Simulation summary

- monoclinic Na2Sc2PaS6 (C2/m, #12): r2SCAN shifted to the HSE06 gap refractive index n (λ → ∞) 2.32, high-frequency dielectric constant ε∞ 5.36, RI at 589 nm 2.09, birefringence in the long-wavelength limit 0.289, birefringence at 589 nm 0.110, E_onset (direct absorption, α = 1/μm) 1.64 eV